At the r2SCAN level, MgNb2Rh3 (P4/mmm) shows a unit-cell volume (Z = 1) of 92.69 Å³.